Computed values

formula & space group & theory & m*_DOS,e [m_0] & valence-band DOS effective mass [m_0] & minimum interband spacing to the next-higher band over near-edge electron states [eV] & m*_e along the lightest axis [m_0] & heaviest principal electron mass [m_0] & magnitude of the exchange splitting of the conduction band edge [eV] \\
\hline
HfN2Zn & P3m1, No. 156 & r2SCAN+rVV10 & 7.40 & 1.18 & 1.75 & 0.76 & 4.29 & 0.00 \\